First-principles data

- rhombohedral ordered InSe0.5S0.5 (space group R3m): HSE06+SOC σ/τ at zero doping and T = 300 K 0.00026 ×10¹⁸ per Ω m s, σ/τ at zero doping and T = 600 K 0.084 ×10¹⁸ per Ω m s, σ/τ at zero doping and T = 900 K 0.77 ×10¹⁸ per Ω m s
- tetragonal Li2CaSiO4 (space group I-42m), temperature: 300, mass of: Si, mass: 72.6: Boltzmann equation in r2SCAN, with Si's mass set to 72.6 relative coherence contribution to the lattice thermal conductivity at 300 K (BTE, r2SCAN, one element's mass changed) 4.00 %, Γ_4ph/Γ_total of heat-carrying phonons at 300 K (r2SCAN, BTE, mass of one element changed) 12.0 %, mean free path above which phonons carry half of the heat at 300 K (Boltzmann transport equation, r²SCAN, altered mass for one element) 19.8 nm, a-axis lattice thermal conductivity κ_lat at 300 K with mass substitution on one element (r2SCAN, phonon BTE) 9.55 W m-1 K-1, b-axis lattice thermal conductivity at 300 K (BTE, r2SCAN) with the atomic mass of one element changed 9.55 W m-1 K-1, phonon thermal conductivity in the c direction at 300 K from the BTE with r2SCAN force constants and one element assigned a different mass 6.18 W m-1 K-1